Calculated properties

[PBEsol+DMFT] RhO2 (rhodium(IV) oxide) in R-3m, #166: coefficient of the T-linear term in the electronic heat capacity = 10.782 mJ/(mol K²)
[PBEsol+DMFT] BaCaCu4O6 in Pmm2, #25: coefficient of the T-linear term in the electronic heat capacity = 13.93 mJ/(mol K²)
[PBEsol+DMFT] InNbCl5 in Imma, #74: coefficient of the T-linear term in the electronic heat capacity = 21.315 mJ/(mol K²)
[PBEsol+DMFT] Co3CuAl2 in P3m1, #156, at 6 GPa: coefficient of the T-linear term in the electronic heat capacity = 40.164 mJ/(mol K²)
[PBEsol+DMFT] FeCo2AlC in P4/mmm, #123, -2% biaxial strain in the (100) plane: coefficient of the T-linear term in the electronic heat capacity = 20.940 mJ/(mol K²)
[PBEsol+DMFT] WRu2Ni in P4/mmm, #123: coefficient of the T-linear term in the electronic heat capacity = 6.620 mJ/(mol K²)
[PBEsol+DMFT] Ir2CoAl3 in P-3m1: coefficient of the T-linear term in the electronic heat capacity = 8.184 mJ/(mol K²)
[PBEsol+DMFT] Ni3InSnS2 in R-3m, #166, +0.75% biaxial strain in the (0001) plane: coefficient of the T-linear term in the electronic heat capacity = 7.567 mJ/(mol K²)
[PBEsol+DMFT] Mg3Y3RhPd2 in P-62m, #189, (10-10) slab, 19.0 Å film: coefficient of the T-linear term in the electronic heat capacity = 15.039 mJ/(mol K²)
[PBEsol+DMFT] TiMo2Se2Te4 in P-6m2, #187: coefficient of the T-linear term in the electronic heat capacity = 6.552 mJ/(mol K²)
[PBEsol+DMFT] W2MoSnC4 in P3m1: coefficient of the T-linear term in the electronic heat capacity = 6.296 mJ/(mol K²)
[PBEsol+DMFT] Ti6CuTe2 in P-62m, #189: coefficient of the T-linear term in the electronic heat capacity = 15.309 mJ/(mol K²)
[PBEsol+DMFT] ScNi6P4 in P-6m2, #187: coefficient of the T-linear term in the electronic heat capacity = 11.36 mJ/(mol K²)
[PBEsol+DMFT] VW2GeSi5 in Fmm2, (010) surface, 6.8 Å film: coefficient of the T-linear term in the electronic heat capacity = 15.894 mJ/(mol K²)
[PBEsol+DMFT] D022 vanadium trialuminide (VAl3) in I4/mmm, #139, +1% biaxial strain in the (110) plane: coefficient of the T-linear term in the electronic heat capacity = 3.168 mJ/(mol K²)
[PBEsol+DMFT] Nb6WSi in Pm-3, #200: coefficient of the T-linear term in the electronic heat capacity = 11.040 mJ/(mol K²)
[PBEsol+DMFT] IrCo5Ni in I4mm, #107: coefficient of the T-linear term in the electronic heat capacity = 80.15 mJ/(mol K²)
[PBEsol+DMFT] ReFe2In in Fm-3m, #225, on the lattice of MnFe2In: coefficient of the T-linear term in the electronic heat capacity = 64.04 mJ/(mol K²)
[PBEsol+DMFT] corundum-type vanadium trioxide (V2O3) in R-3c, #167, +1% biaxial strain in the (11-20) plane: coefficient of the T-linear term in the electronic heat capacity = 74.50 mJ/(mol K²)
[PBEsol+DMFT] Co3PtAl4 in Im-3m, #229: coefficient of the T-linear term in the electronic heat capacity = 36.952 mJ/(mol K²)
[PBEsol+DMFT] Pd6IrPt in P4/mmm, #123: coefficient of the T-linear term in the electronic heat capacity = 33.712 mJ/(mol K²)
[PBEsol+DMFT] RuFeIr3 in C2/m, #12: coefficient of the T-linear term in the electronic heat capacity = 25.620 mJ/(mol K²)
[PBEsol+DMFT] La2Pd3ZnSb4 in P-4m2, on the lattice of La2Ni3ZnSb4: coefficient of the T-linear term in the electronic heat capacity = 5.86 mJ/(mol K²)
[PBEsol+DMFT] chi-WCo3, -3% uniaxial strain along [0001], other dimensions held: coefficient of the T-linear term in the electronic heat capacity = 15.524 mJ/(mol K²)
[PBEsol+DMFT] CrWCN in P3m1, (11-20) surface, 4.2 Å film: coefficient of the T-linear term in the electronic heat capacity = 14.628 mJ/(mol K²)
[PBEsol+DMFT] Fe6CN2 in P-31m, #162, at 15 GPa: coefficient of the T-linear term in the electronic heat capacity = 63.864 mJ/(mol K²)
[PBEsol+DMFT] RhIn2 in Fm-3m, #225, on the lattice of AuIn2: coefficient of the T-linear term in the electronic heat capacity = 4.407 mJ/(mol K²)
[PBEsol+DMFT] NbW3SSe7 in P3m1, #156: coefficient of the T-linear term in the electronic heat capacity = 7.84 mJ/(mol K²)
[PBEsol+DMFT] Rh2In2Sn in P-3m1, #164: coefficient of the T-linear term in the electronic heat capacity = 5.245 mJ/(mol K²)
[PBEsol+DMFT] RuNi5 in Amm2, #38, +1.2% biaxial strain in the (010) plane: coefficient of the T-linear term in the electronic heat capacity = 65.10 mJ/(mol K²)
[PBEsol+DMFT] ZrVFe2Ir2Ga2 in P-4m2, #115: coefficient of the T-linear term in the electronic heat capacity = 24.608 mJ/(mol K²)
[PBEsol+DMFT] PtPd in P63/mmc, on the lattice of PtAu: coefficient of the T-linear term in the electronic heat capacity = 9.710 mJ/(mol K²)